Calculated properties

Crystal, Space group, Functional, Result, experiment
trigonal AcPaNi2Si2, P-3m1, DFT-r2SCAN, energy above the hull (EAH) 8 meV per atom; cohesive energy of the solid 5.46 eV/atom; density of states at the Fermi energy 0.31 per eV per atom; bare Sommerfeld coefficient 4.38 mJ/(mol K²); ρ 8.83 g/cm3; heat of formation with spin-orbit effects included -0.724 eV/atom, -
rhombohedral Sc4AgInGa2, R-3m, DFT-r2SCAN, energy above the hull (EAH) 54 meV per atom; cohesive energy of the solid 3.89 eV/atom; density of states at the Fermi energy 0.72 per eV per atom; bare Sommerfeld coefficient 13.60 mJ/(mol K²); ρ 5.63 g/cm3, -
tetragonal ScZr2Ru5Si2, P4/mbm, DFT-r2SCAN, energy above the hull (EAH) 11 meV per atom; cohesive energy of the solid 6.40 eV/atom; density of states at the Fermi energy 0.32 per eV per atom; bare Sommerfeld coefficient 7.6 mJ/(mol K²); ρ 8.41 g/cm3, -
monoclinic La4NiTe, P21/m, DFT-r2SCAN, energy above the hull (EAH) 78 meV per atom; cohesive energy of the solid 4.42 eV/atom; density of states at the Fermi energy 0.80 per eV per atom; bare Sommerfeld coefficient 11.34 mJ/(mol K²); ρ 6.51 g/cm3; heat of formation with spin-orbit effects included -0.643 eV/atom, -
HfTiNb, P-3m1, DFT-r2SCAN, energy above the hull (EAH) 68 meV per atom; cohesive energy of the solid 5.77 eV/atom; density of states at the Fermi energy 0.98 per eV per atom; bare Sommerfeld coefficient 6.90 mJ/(mol K²); ρ 9.22 g/cm3; heat of formation with spin-orbit effects included 0.055 eV/atom, -
orthorhombic CaAuGa4, Cmcm, DFT-r2SCAN, energy above the hull (EAH) 70 meV per atom; cohesive energy of the solid 3.21 eV/atom; density of states at the Fermi energy 0.22 per eV per atom; bare Sommerfeld coefficient 3.06 mJ/(mol K²); ρ 7.45 g/cm3; heat of formation with spin-orbit effects included -0.413 eV/atom, -
monoclinic Ti4Nb2Sn3C3, C2/c, DFT-r2SCAN, energy above the hull (EAH) 0.0 meV per atom; cohesive energy of the solid 6.05 eV/atom; density of states at the Fermi energy 0.49 per eV per atom; bare Sommerfeld coefficient 13.8 mJ/(mol K²); ρ 7.03 g/cm3; heat of formation with spin-orbit effects included -0.697 eV/atom, -
cubic PdPtAgBi, F-43m, DFT-r2SCAN, energy above the hull (EAH) 86 meV per atom; cohesive energy of the solid 3.84 eV/atom; density of states at the Fermi energy 0.43 per eV per atom; bare Sommerfeld coefficient 4.08 mJ/(mol K²); ρ 14.01 g/cm3; heat of formation with spin-orbit effects included -0.021 eV/atom, -
rhombohedral Th2RuBr2, R-3m, r²SCAN+rVV10, energy above the hull (EAH) 0.0 meV per atom; cohesive energy of the solid 5.76 eV/atom; density of states at the Fermi energy 0.20 per eV per atom; bare Sommerfeld coefficient 2.40 mJ/(mol K²); ρ 8.11 g/cm3; heat of formation with spin-orbit effects included -1.287 eV/atom, -
Ba2MnPd3Sb4, P-4m2, r²SCAN+rVV10, energy above the hull (EAH) 0.0 meV per atom; cohesive energy of the solid 4.08 eV/atom; density of states at the Fermi energy 0.38 per eV per atom; bare Sommerfeld coefficient 9.0 mJ/(mol K²); ρ 7.69 g/cm3; heat of formation with spin-orbit effects included -0.837 eV/atom, -
BaMn2C2, I4/mmm, DFT-r2SCAN, energy above the hull (EAH) 43 meV per atom; cohesive energy of the solid 4.81 eV/atom; density of states at the Fermi energy 0.22 per eV per atom; bare Sommerfeld coefficient 2.60 mJ/(mol K²); ρ 5.89 g/cm3, -
tetragonal VPd15Bi4, P4/mmm, DFT-r2SCAN, energy above the hull (EAH) 24 meV per atom; cohesive energy of the solid 3.99 eV/atom; density of states at the Fermi energy 0.58 per eV per atom; bare Sommerfeld coefficient 27.4 mJ/(mol K²); ρ 12.32 g/cm3; heat of formation with spin-orbit effects included -0.180 eV/atom, -
tetragonal Mg4ZrRh5, P4/mmm, DFT-r2SCAN, energy above the hull (EAH) 52 meV per atom; cohesive energy of the solid 4.59 eV/atom; density of states at the Fermi energy 0.39 per eV per atom; bare Sommerfeld coefficient 9.1 mJ/(mol K²); ρ 7.57 g/cm3, -
orthorhombic Zr6MnIr5, Cmmm, DFT-r2SCAN, energy above the hull (EAH) 117 meV per atom; cohesive energy of the solid 6.82 eV/atom; density of states at the Fermi energy 0.74 per eV per atom; bare Sommerfeld coefficient 21.0 mJ/(mol K²); ρ 12.14 g/cm3; heat of formation with spin-orbit effects included -0.731 eV/atom, -
tetragonal CaMnBi2, P4/nmm, r²SCAN+rVV10, energy above the hull (EAH) 0.0 meV per atom; cohesive energy of the solid 3.21 eV/atom; density of states at the Fermi energy 0.23 per eV per atom; bare Sommerfeld coefficient 2.16 mJ/(mol K²); ρ 7.71 g/cm3; heat of formation with spin-orbit effects included -0.497 eV/atom, Sommerfeld coefficient = 6.8 mJ/(mol K²) (relaxation calorimetry)
hexagonal TaCrP, P-62m, DFT-r2SCAN, energy above the hull (EAH) 24 meV per atom; cohesive energy of the solid 5.61 eV/atom; density of states at the Fermi energy 0.48 per eV per atom; bare Sommerfeld coefficient 3.42 mJ/(mol K²); ρ 10.9 g/cm3; heat of formation with spin-orbit effects included -0.665 eV/atom, -